Simulation summary

Q: What does r²SCAN+rVV10 give for an InSb(110)/Na2O(110) junction?
A: The W_sep is 0.79 J/m2, the shortest distance across the interface is 2.10 Å and the interface dipole is 1.96 eV.

Task: estimate the DFT-r2SCAN result for Pd3Be intermetallic in No. 63.
Answer: zz component of the Be electric-field-gradient tensor in its principal axis system -0.06 ×10²¹ V/m², ηQ(Be) 0.34, magnitude of e²qQ/h at the Be site 0.075 MHz and frequency of the uppermost Be NQR line 0.038 MHz

Q: What does DFT-HSE06 give for GeN4Sr4 in No. 15?
A: The theoretical band gap is 1.98 eV.

Q: What does DFT-HSE06 give for LaNiPdAs2 (lanthanum nickel palladium arsenide) in No. 119 (+0.5% (110) biaxial strain)?
A: The lowest ω_opt(Γ) (< 0 if imaginary) is 41.37 cm^-1.

Q: What does r²SCAN shifted to the HSE06 gap give for Na3OPSe3 in No. 36?
A: The direct absorption onset at α = 1 μm⁻¹ is 3.29 eV, the theoretical E_onset − Eg is 0.29 eV, the direct absorption onset at α = 10 μm⁻¹ is 3.70 eV, the 589 nm absorption coefficient due to k-conserving transitions is 0.00 per μm and the maximum theoretical PV efficiency for a 0.5-micrometer-thick absorber (direct absorption only) is 2.2 %.

Task: estimate the r²SCAN+rVV10 with HSE06 band edges result for TaNi2(110)/rhombohedral Ga2O3(0001) (remark: this method failed a lab check: a barrier's change between two metals on one substrate).
Answer: n-type Schottky barrier 0.655 eV and p-type Schottky barrier 3.98 eV

Task: estimate the r²SCAN + SOC result for electrons in the conduction band of AgCuIn2S4 (silver copper indium sulfide) in No. 82 (remark: The undoped crystal's own electrons and holes change the coefficient by 10 μV/K or more up to 10¹⁸ per cm³ at 600 K and up to 10¹⁹ at 900 K, and the second set's often at heavier doping and lower temperature too. Those values hang on the gap, and on giving electrons and holes the same relaxation time. r2SCAN usually makes a gap too narrow. HSE06 gives these bands a gap of 1.26 eV).
Answer: 900 K Seebeck coefficient when doped to 1e+18 carriers per cubic centimeter -202 μV K⁻¹, 900 K Seebeck coefficient when doped to 1e+19 carriers per cubic centimeter -178 μV K⁻¹ and 900 K Seebeck coefficient when doped to 1e+20 carriers per cubic centimeter -74 μV K⁻¹

Q: What does PBEsol+DMFT at 600 K with a fixed double counting give for Dy2OsGa3 intermetallic in No. 194 (remark: 4f levels left out)?
A: The magnetic-ion contribution to the states at the poorer edge of the DMFT gap (0 if there is no gap or a wide band sets it) is 0.00 %.

Q: What does DFT-r2SCAN give for La2NiCu in Fm-3m?
A: The density is 7.188 g/cc, the average nearest-neighbor distance is 3.108 Å, the lattice constant a is 7.177 Å and the min. NN distance for Ni is 3.108 Å.

Q: What does DFT-r2SCAN give for amorphous Ti42N36Zr22 (remark: a learned potential made the glass)?
A: The harmonic specific heat at 500 K is 0.509 J/g·K and the harmonic specific heat at 600 K is 0.521 J/g·K.

Q: What does r²SCAN+rVV10 give for ErTmGeI2 in R3m (remark: 4f levels left out)?
A: The E above hull is 0.0 meV/atom, the density is 7.04 g/cc and the SOC-corrected formation energy is -1.394 eV per atom.

Q: What does r²SCAN+rVV10 with HSE06 band edges give for MoTeSe on WTe2?
A: The conduction band offset Ec(MoTeSe) − Ec(WTe2) is -0.511 eV.

Task: estimate the DFT-r2SCAN result for Fe3CoPt6 in P21/m.
Answer: zz component of the Co electric-field-gradient tensor in its principal axis system -1.16 ×10²¹ V/m², magnitude of e²qQ/h at the Co site 11.8 MHz and frequency of the uppermost Co NQR line 2.53 MHz

Q: What does SOGGA give for Pb2SnZnTe4 (lead tin zinc telluride) in No. 123?
A: The average DOS within approximately ±0.2 eV of the Fermi level is 0.227 states/eV per atom.

Q: What does DFT-r2SCAN give for O6TeW in No. 14?
A: The tungsten 5d occupation number per atom is 3.0, the band center ε_5d − E_VBM of occupied W states is -4.42 eV, the tellurium 5s occupation number per atom is 0.6, the band center ε_5s − E_VBM of occupied Te states is -10.04 eV, the tellurium 5p occupation number per atom is 1.1 and the band center ε_5p − E_VBM of occupied Te states is -6.07 eV.

Task: estimate the DFT-r2SCAN result for defect chalcopyrite CoGa2S4.
Answer: maximum phonon wavenumber 384 cm^-1, highest zone-center longitudinal optical phonon frequency 384 cm^-1, phonon band center 231 cm^-1, Debye temperature θD from the average phonon frequency 444 K, width of the widest forbidden frequency range between phonon bands 35 cm^-1 and zero-point vibrational energy (ZPVE) 43.0 meV/atom